With r2SCAN+rVV10, we obtain for C11H12ClN3O (space group P-1) a principal component of the electric field gradient at the oxygen site of -13.9 ×10²¹ V/m², an electric field gradient asymmetry η at the oxygen nucleus of 0.83, an O NQCC (absolute value) of 8.61 MHz, a highest NQR transition frequency for O of 2.34 MHz, a principal component of the electric field gradient at the chlorine site of -2.11 ×10²¹ V/m² and an electric field gradient asymmetry η at the chlorine nucleus of 0.82.
Calculations on CaCoOsO6 (space group P312) with r2SCAN+U yield a ⟨q_Bader⟩(Ca) of 1.68 e, a ⟨q_Bader⟩(Co) of 1.56 e, a ⟨q_Bader⟩(Os) of 2.74 e and a ⟨q_Bader⟩(O) of -1.00 e.
With r2SCAN meta-GGA, we obtain for Ca2Cu(PO4)2 (space group C2/m) a valence-band separation Ev1 − Ev2 within the VBM spin channel of 0.54 eV.
Calculations on SrYO4 (space group Cm) with DFT (PBEsol) yield a volume per atom of 14.4 Å³ per atom.
Calculations on Cu2Ge2SSe3 (space group Cmmm) with HSE03 yield a computed bandgap energy of 0.00 eV.
With r2SCAN meta-GGA, we obtain for TiV2Sn (space group P4_2/mmc) a size of the spin moment per vanadium atom with spin-orbit interaction included of 1.77 μB.
Calculations on Rb2NaTaSe4 (space group Fddd) with r2SCAN+rVV10 yield a principal component of the electric field gradient at the selenium site of -0.58 ×10²¹ V/m² and an electric field gradient asymmetry η at the selenium nucleus of 0.53.
With DFT (PBEsol), we obtain for Rb2YScSe4 (space group P2/m) (ε_[001] = +2.4%, uniaxial) a softest optical mode frequency at q = 0 (negative if unstable) of 59.20 1/cm, a direction-averaged optical dielectric constant of 6.140 and a directionally averaged long-wavelength refractive index of 2.478.
Calculations on the (100) face of Mg4PtCu (space group I422) (film thickness 12.8 Å) with optB86b-vdW yield a workfunction of 3.54 eV.
Calculations on Mg6NiIn3 (space group Pnnm) with r2SCAN meta-GGA yield a N_3d(EF) of Ni in states/(eV·Ni atom) of 0.38, a N_5s(EF) of In in states/(eV·In atom) of 0.091 and a N_5p(EF) of In in states/(eV·In atom) of 0.50.
Calculations on P-3m1 SrMg2As2(0001) grown on P6_3mc CdSe(0001)A with r2SCAN+rVV10 with HSE06 band edges yield a valence band offset (SrMg2As2 relative to CdSe) of 0.778 eV and a conduction band offset (SrMg2As2 relative to CdSe) of 1.18 eV.
With r2SCAN meta-GGA, we obtain for Nd2ScSi2 (space group P4/mbm) an absorptive part of the interband relative permittivity at 3 eV of 10 and an absorptive part of the interband relative permittivity at 5 eV of 11.
Calculations on CaAs2O6 (space group P-31m) with HSE06 hybrid DFT yield a ΔHf of -1.83 eV/atom.
Calculations on AlPt on amorphous Al2O3 with r2SCAN meta-GGA (remark: a learned potential made the glass) yield a separated-electrode WF of 4.43 eV and an unrelaxed W_sep of 1.78 J/m².
Calculations on La2Ir4As3P (space group P-4m2) with r2SCAN meta-GGA yield an unscreened plasma energy of the conduction electrons of 3.38 eV, a minimum unscreened plasma energy over polarizations of 2.69 eV, a lowest volume plasmon energy Ep of 17.83 eV, a fraction of incident sunlight absorbed by an opaque specimen of 51 %, a visible light transmission (VLT) through a 10 nm film of 29 % and a bandwidth of hyperbolic dispersion of 0.00 eV.
With r2SCAN shifted to the HSE06 gap, we obtain for K3InW2O9 (space group P-3m1) a refractive index perpendicular to the c axis at 589 nm of 2.22 and a refractive index along the c axis at 589 nm of 2.18.
Calculations on a native strontium interstitial in Sr2(NO3)(OH)3 (space group P-62m) (in equilibrium with the host's decomposition products) with r2SCAN with HSE06 band edges (remark: further charges may be stable) yield an E_f(q = +2, EF = E_VBM) of -1.34 eV, an E_f(q = +1, EF = E_VBM) of 0.86 eV and an E_f(q = 0, EF = E_VBM) of 4.00 eV.
With r2SCAN with HSE06 band edges, we obtain for C on N's site in Y4N2S3 (space group Pnnm) an ε(+2/+3) − Ev of 0.93 eV, an Ec − ε(+2/+3) of 1.20 eV, an ε(+1/+2) − Ev of 1.23 eV, an Ec − ε(+1/+2) of 0.90 eV, an ε(−1/+1) − Ev of 1.88 eV and an Ec − ε(−1/+1) of 0.25 eV.
With r2SCAN meta-GGA, we obtain for Cs2SrCaAs2 (space group P-4m2) a highest zone-center phonon frequency of the computed cell of 202.6 1/cm.
Calculations on YTiMoIr2 (space group I-4m2) with PET-OMAD-S (machine-learned potential) yield an elastic stiffness coefficient c44 of 44.51 GPa, a ν (Hill average) of 0.367, a longitudinal wave speed cL in a polycrystal of 4.704 km/s, a transverse elastic wave velocity in the polycrystal of 2.155 km/s and a Debye temperature derived from elastic moduli of 271.7 K.
With PET-MAD-S 1.6 (machine-learned potential), we obtain for LiCaP (space group P4/nmm) a bulk modulus B of 50 GPa.
With HSE06 with spin–orbit coupling, we obtain for CB electrons in CaPdTeO6 (space group P-31c) an absolute Seebeck coefficient S(T = 300 K) at doping level N = 1e+18 cm⁻³ of -788 μV/K, an absolute Seebeck coefficient S(T = 300 K) at doping level N = 1e+19 cm⁻³ of -589 μV/K, an absolute Seebeck coefficient S(T = 300 K) at doping level N = 1e+20 cm⁻³ of -390 μV/K and an absolute Seebeck coefficient S(T = 300 K) at doping level N = 1e+21 cm⁻³ of -189 μV/K.
With DFT (PBEsol), we obtain for BeHg3S4 (space group I-42m) an elastic stiffness coefficient c13 of 58.87 GPa, an elastic stiffness coefficient c33 of 85.63 GPa, an elastic stiffness coefficient c44 of 31.01 GPa, a ν (Hill average) of 0.348, a longitudinal wave speed cL in a polycrystal of 3.757 km/s and a transverse elastic wave velocity in the polycrystal of 1.812 km/s.
Calculations on Hf2ZrTiN (space group P4/mmm) with r2SCAN meta-GGA yield a Hf 5d orbital occupancy per atom of 2.9, an occupied Hf 5d band centre relative to EF of -1.76 eV, a Zr 4d orbital occupancy per atom of 3.2, an occupied Zr 4d band centre relative to EF of -1.18 eV, a Ti 3d orbital occupancy per atom of 2.7 and an occupied Ti 3d band centre relative to EF of -1.58 eV.
With PET-MAD-S 1.6 (machine-learned potential), we obtain for Ba2Pt2ZnCd (space group C2/m) a bulk modulus B of 53 GPa.
With r2SCAN+rVV10, we obtain for PtGeSe3 (space group C2/m) an average QTAIM atomic volume of Pt of 22.9 Å³, an average QTAIM atomic volume of Ge of 15.7 Å³ and an average QTAIM atomic volume of Se of 28.3 Å³.
With DFT-LDA, we obtain for MgGa6Al (space group P4/mmm) (remark: doubtful: it includes the strain energy of another functional's geometry) a ΔHf of -0.01 eV/atom.
Calculations on C2H5LiO2 (space group Pbca) with r2SCAN+rVV10 yield a hole eff. mass (a direction) of 5.1 m0, a hole mass along the b-axis of 11 m0 and a c-axis hole mass mh,c of 39 m0.
With r2SCAN with spin–orbit coupling, we obtain for holes in CaC2O2N2 (space group R3c) a peak relaxation-time-normalized power factor at room temperature of 22 ×10¹⁰ W/(m K² s), a peak relaxation-time-normalized power factor at 600 K of 20 ×10¹⁰ W/(m K² s) and a peak relaxation-time-normalized power factor at 900 K of 19 ×10¹⁰ W/(m K² s).
With r2SCAN meta-GGA, we obtain for Co6H (space group P-31m) a crystallographic density Dx of 8.94 g/cc, a cohesive energy of the solid of 4.34 eV/atom and a DOS at the Fermi level of 0.64 per eV per atom.
Calculations on Fe3Ni4Al (space group I4/mmm) with r2SCAN meta-GGA yield a volume per atom of 11.4 Å³ per atom.
Calculations on NaCeP2S6 (space group P-1) with r2SCAN meta-GGA yield a Ce 5d orbital occupancy per atom of 1.7, a Ce 4f orbital occupancy per atom of 1.2, a normalized first moment of the occupied Ce 4f projected density of states about the VBM of -0.23 eV, a P 3p orbital occupancy per atom of 2.9, a S 3p orbital occupancy per atom of 4.6 and a normalized first moment of the occupied S 3p projected density of states about the VBM of -3.20 eV.